Pr$_{5}$As$_{2}$O$_{10}$Cl (C2/m) was studied in r²SCAN, where its electron effective mass along [001] equals 0.72 m₀, its effective mass of electrons normal to the (100) plane equals 0.87 m₀ and its electron mass parallel to the b-axis equals 0.93 m₀.

SrGe$_{7}$N$_{10}$ (Pc) was studied in r²SCAN, where its electron effective mass along a direction 3° from [101] equals 0.27 m₀, its electron effective mass along a direction 17° from [10$\bar{1}$] equals 0.29 m₀ and its electron mass parallel to the b-axis equals 0.32 m₀.

K2Na4Be2O5 (P42/mnm) was studied in r²SCAN, where its m$_{e}$* (∥ ab) equals 0.44 m₀ and its electron effective mass along [001] equals 0.49 m₀.

AgIrF$_{7}$ (Pnma) was studied in r²SCAN, where its a-axis electron effective mass equals 0.57 m₀, its electron effective mass along [001] equals 0.68 m₀ and its electron mass parallel to the b-axis equals 3.0 m₀.

Within r²SCAN, Ag2MgF4 (Cmmm) is found to have an a-axis electron effective mass of 0.52 m₀, an electron mass parallel to the b-axis of 0.53 m₀ and an electron effective mass along [001] of 0.58 m₀.

Within r2SCAN+rVV10, C$_{8}$H$_{7}$CdFO$_{6}$ (P$\bar{1}$) is found to have an electron effective mass along a direction 15° from [1$\bar{1}$$\bar{1}$] of 2.8 m₀, an electron effective mass along a direction 20° from [11$\bar{1}$] of 11 m₀ and an electron effective mass along a direction 23° from [111] of 25 m₀.

C$_{15}$H$_{8}$Br$_{2}$O$_{3}$ (P$\bar{1}$) was studied in r2SCAN+rVV10, where its m$_{e}$* at 6° from a equals 11 m₀ and its effective electron mass at 6° to the c direction equals 36 m₀.

Within r2SCAN+rVV10, RbMgBi (P4/nmm) is found to have a m$_{e}$* (∥ ab) of 0.097 m₀ and an electron effective mass along [001] of 0.12 m₀.

GdLu3S6 (P21/m) was studied in r²SCAN, where its electron mass parallel to the b-axis equals 0.39 m₀, its effective mass of electrons at an angle of 12° to the normal of the ab plane equals 0.95 m₀ and its m$_{e}$* at 12° from a equals 1.7 m₀.

MgS (R3m) was studied in r²SCAN, where its m$_{e}$* (∥ ab) equals 0.29 m₀ and its electron effective mass along [001] equals 0.30 m₀.

Within r2SCAN+U, Ba$_{2}$LaWO$_{6}$ (P2$_{1}$/c) is found to have an electron mass parallel to the b-axis of 0.59 m₀, a m$_{e}$* at 3° from a of 0.64 m₀ and an effective mass of electrons at an angle of 3° to the normal of the ab plane of 4.8 m₀.

Within r2SCAN+rVV10, KSeH (P2$_{1}$/m) is found to have an electron effective mass along a direction 13° from [10$\bar{1}$] of 0.33 m₀, an electron mass parallel to the b-axis of 0.34 m₀ and an electron effective mass along a direction 11° from [101] of 0.51 m₀.